Computed values

Calculations on LiCrBr4 [P2/m] with r2SCAN+U+rVV10 yield a shortest Cr–Br distance of 2.50 Å and a shortest Li–Br distance of 2.65 Å.
Calculations on Y3Pt12Zn [P4/mmm] with r²SCAN yield a smallest platinum–platinum separation d_min of 2.73 Å, a shortest Pt–Zn distance of 2.73 Å and a shortest Y–Pt distance of 2.87 Å.